DFT results

At the r²SCAN with HSE06 band edges level, a N dopant on a S site (N$_{S}$) in Y$_2$ScInS$_6$ in R3, rhombohedral (site 9b, x/a = 0.04, y/b = 0.68, z/c = 0.27) (remark: further charges may be stable) shows a transition level above valence band (+3/+1) of 0.58 eV, a transition level below conduction band (+3/+1) of 2.07 eV, a transition level above valence band (+1/-1) of 1.02 eV and a transition level below conduction band (+1/-1) of 1.63 eV.